Simulation summary

Crystal, Symmetry, Functional, Remark, Result
zinc acetylide (ZnC₂), P6̄m2, DFT-LDA, -, total magnetic moment 0.00 μB/formula unit
SrCaN₄, I4₁/amd, r2SCAN meta-GGA, -, total spin moment per formula unit 0.00 μB
SiP₂S₆, R3, DFT (PBE), -, M_tot per f.u. 0.00 μ_B
Zr₂CCl₂, P3̄m1, r2SCAN meta-GGA, -, net moment 0.00 μB/formula unit
Gd₃PbC, Pm3̄m, r2SCAN meta-GGA, -, magnetic moment per formula unit 21.93 μB
Li₃HS, P4/mbm, r²SCAN+rVV10, -, magnetic moment 0.00 μB/formula unit
Ba₂NiF₆, P3̄m1, HSE06 hybrid DFT, other calculations of this phase find no net moment, net moment per formula unit 2.00 μB
K₂CuP, P3₁21, HSE06 hybrid DFT, -, magnetic moment 0.00 μB per formula unit